Simulation summary

Within DFT (PBEsol), MgCu2O3 (space group Pmmn) is found to have a cell volume (12 atoms) of 119.3 Å³ and a volume per atom of 9.944 Å³.
Within DFT (r2SCAN), PrGeSi (space group Imma) is found to have a unit cell volume (Z = 4) of 267.5 Å³.
monoclinic Pt1 Ta1 Te3 (space group P21/m, No. 11) was studied in r²SCAN+rVV10, where its cell volume V equals 1033 Å³ and its number of atoms in the cell equals 40.
Janus SnSSe was studied in PET-OMAD-S+D3(BJ) (machine-learned potential), where its unit-cell volume equals 66.82 Å³, its number of formula units Z equals 1 and its volume per atom equals 22.27 Å³.
Within DFT (r2SCAN), Ti2HgI4 (space group C2/m) is found to have a unit cell volume of 498.2 Å³ and a number of atoms in the cell of 14.
HfO (space group P-62m) was studied in OFR2, where its unit cell volume equals 72.97 Å³ and its number of atoms in the cell equals 6.
tetragonal Mo1 N2 Nb1 (space group P4/mmm, No. 123) was studied in DFT (PBEsol), where its volume of the unit cell (Z = 1) equals 40.68 Å³.
Within DFT (r2SCAN), Y2Zn2TaN5 (space group Cm) is found to have a unit cell volume (120 atoms) of 1573 Å³ and a volume per atom of 13.11 Å³.
Within DFT (PBEsol), NiAg (space group Pm-3m) is found to have a volume of the conventional unit cell of 26.89 Å³ and a number of atoms in the cell of 2.
Within DFT (r2SCAN), CaAl5 (space group P6/mmm) is found to have a volume of the unit cell (6 atoms) of 118.1 Å³.
ScRhAu2 (space group P4/mmm) was studied in DFT (PBEsol), where its unit cell volume equals 64.61 Å³, its number of formula units Z equals 1 and its volume per atom equals 16.15 Å³.
orthorhombic Mo3 S8 Zr1 (space group Imm2, No. 44) was studied in rev-vdW-DF2, where its volume of the unit cell (Z = 2) equals 449.0 Å³ and its volume per atom equals 18.71 Å³.
Within optPBE-vdW, orthorhombic As2 Cu1 Re1 V2 (space group Imma, No. 74) is found to have a unit cell volume of 363.6 Å³ and a number of formula units Z of 4.
α-Zr (space group P63/mmc) was studied in DFT (r2SCAN), where its unit cell volume equals 46.99 Å³ and its number of atoms in the cell equals 2.
monoclinic Ag1 Cu4 Pd2 (space group Cm, No. 8) was studied in EAM (force field), where its volume of the conventional unit cell equals 191.2 Å³ and its number of formula units Z equals 2.
Within DFT (r2SCAN), trigonal Co4 H1 (space group P-3m1, No. 164) is found to have a volume of the unit cell of 44.50 Å³, a number of formula units Z of 1 and a volume per atom of 8.900 Å³.
TlCdSbCl6 (space group P312) was studied in MACE-MPA-0 (machine-learned potential), where its cell volume equals 305.2 Å³ and its number of atoms in the cell equals 9.
Within r²SCAN+rVV10, hexagonal Ir3 Sn2 Th1 (space group P6/mmm, No. 191) is found to have a volume of the conventional unit cell of 118.0 Å³ and a number of formula units Z of 1.
Within DFT (r2SCAN), orthorhombic Ag3 Au4 Co2 In1 (space group Amm2, No. 38) (remark: not the ground state) is found to have a cell volume (20 atoms) of 333.1 Å³.
SrAlSi (space group P-6m2) was studied in DFT (PBE), where its cell volume equals 74.96 Å³ and its number of atoms in the cell equals 3.
Within DFT (r2SCAN), monoclinic Al2 B2 Ba1 O7 (space group C2, No. 5) is found to have a unit cell volume of 380.4 Å³ and a number of formula units Z of 2.
Al2(CO3)3 (space group P63/m) was studied in r²SCAN+rVV10, where its cell volume V equals 341.0 Å³ and its number of atoms in the cell equals 28.
Hf3V4N7 (space group C2/m) was studied in HISS, where its cell volume equals 282.2 Å³ and its number of atoms in the cell equals 28.
Within SevenNet-l3i5+D3(BJ) (machine-learned potential), rhombohedral Cd2 Se5 Zn3 (space group R3m, No. 160) is found to have a unit cell volume (hexagonal axes) of 751.1 Å³ and a number of formula units Z of 3.
CuFeSe2 (space group P-42m) was studied in r²SCAN+D4, where its unit cell volume (Z = 2) equals 167.5 Å³.
tetragonal ordered CoSi0.5Ge0.5 (space group P4/mmm, No. 123) was studied in DFT-LDA, where its cell volume equals 43.66 Å³ and its number of atoms in the cell equals 4.
hexagonal Co1 Cu3 (space group P-6m2, No. 187) was studied in MACE-MPA-0 (machine-learned potential), where its volume of the conventional unit cell equals 46.73 Å³ and its number of formula units Z equals 1.
Sn2GeSi (space group C2/m) was studied in PW91, where its unit cell volume equals 459.6 Å³ and its number of formula units Z equals 4.
tetragonal Ag1 Lu2 Pd1 (space group P4/mmm, No. 123) was studied in rVV10, where its cell volume V equals 87.10 Å³ and its number of formula units Z equals 1.
trigonal Cr2 Mo1 N4 V1 (space group P3m1, No. 156) was studied in r²SCAN+rVV10, where its unit cell volume (Z = 1) equals 69.04 Å³.
rhombohedral P1 S3 Ti1 (space group R-3, No. 148) was studied in PBE+D3(BJ), where its cell volume V (hexagonal axes) equals 544.3 Å³, its number of formula units Z equals 6 and its volume per atom equals 18.14 Å³.
Within r²SCANh, monoclinic Cd1 Lu2 O6 Sn1 (space group Pm, No. 6) is found to have a conventional cell volume of 126.0 Å³ and a number of atoms in the cell of 10.